Calculated properties

trirutile-type MgBi$_2$O$_6$, (001) plane strained biaxially by +2% by DFT (r2SCAN) => reflectance at 589 nm 20.04 %, refractive index at 589 nm 2.507, refractive index at 193 nm 1.796